{"compound": "PdCrTe4", "space_group": "C2/m", "method": "r2SCAN+rVV10", "magnetic moment [μB per formula unit]": 0.00}
{"compound": "Cu3Ge18O32", "space_group": "Pm", "method": "DFT-r2SCAN", "total magnetic moment [μB/formula unit]": 0.00}
{"compound": "Co4Pd", "space_group": "I4/mmm", "method": "DFT-PBEsol", "remark": "another spin order may be lower", "magnetic moment [μB/formula unit]": 7.14}
{"compound": "Mn6BSi2", "space_group": "P-62m", "method": "DFT (LDA)", "total spin moment per formula unit [μB]": 7.15}
{"compound": "scheelite-type HfGeO4", "method": "r2SCAN+rVV10", "total spin moment [μB/formula unit]": 0.00}
{"compound": "PmNiO3", "space_group": "Pnma", "method": "r2SCAN+U", "remark": "4f moments left out", "total spin moment [μB/formula unit]": 1.0}
{"compound": "ZrGa2Al2C4", "space_group": "P-3m1", "method": "DFT-r2SCAN", "total magnetic moment [μB/formula unit]": 0.00}
{"compound": "GeAs", "space_group": "C2/m", "method": "vdW-DF-cx", "total spin moment per formula unit [μB]": 0.00}
{"compound": "W2MnFe", "space_group": "P4/mmm", "method": "DFT (LDA)", "net magnetic moment per f.u. [μB]": 2.15}
{"compound": "CeBC3", "space_group": "Amm2", "method": "DFT-PBE", "magnetic moment per formula unit [μB]": 0.44}
{"compound": "inverse Heusler Mn2NiSi", "space_group": "F-43m", "method": "DFT-r2SCAN", "remark": "not the ground state", "total spin moment [μB per formula unit]": 6.91}
{"compound": "YB2C2", "space_group": "I4/mcm", "method": "DFT-r2SCAN", "magnetic moment [μB per formula unit]": 0.00}
{"compound": "PbSm2ZrO7", "space_group": "P-4m2", "method": "DFT-r2SCAN", "remark": "4f moments left out", "net moment [μB/formula unit]": 0.00}
{"compound": "In2WO6", "space_group": "P42/mnm", "method": "DFT-HSE06", "magnetic moment [μB per formula unit]": 0.00}
{"compound": "Ba3SrNb2O9", "space_group": "P6_3/m", "method": "DFT-r2SCAN", "total spin moment [μB per formula unit]": 0.00}
{"compound": "Ni4Pd", "space_group": "Immm", "method": "DFT-PBEsol", "total spin moment per formula unit [μB]": 2.99}
{"compound": "PtSe2", "space_group": "P2_1/c", "method": "r2SCAN+D4", "magnetic moment [μB/formula unit]": 0.00}
{"compound": "HPOF2", "space_group": "Pnma", "method": "r2SCAN+rVV10", "magnetic moment [μB/formula unit]": 0.00}
{"compound": "TiTa2Se7", "space_group": "C2/m", "method": "r2SCAN+D4", "total spin moment [μB/formula unit]": 0.00}
{"compound": "Co4Ni", "space_group": "Immm", "method": "DFT-PBEsol", "total magnetic moment per formula unit [μB]": 7.02}
{"compound": "Li2MoO4", "space_group": "P63", "method": "DFT-PBE", "magnetic moment [μB/formula unit]": 0.00}
{"compound": "KRbNaHoF6", "space_group": "F-43m", "method": "DFT-HSE06", "remark": "another spin order may be lower", "magnetic moment per formula unit [μB]": 4.0}
{"compound": "TaMnFe4", "space_group": "P-6m2", "method": "DFT-r2SCAN", "remark": "another spin order may be lower", "magnetic moment [μB per formula unit]": 11.28}
{"compound": "Li4IrO4", "space_group": "I4/m", "method": "TASK", "remark": "not the ground state", "total magnetic moment [μB per formula unit]": 3.00}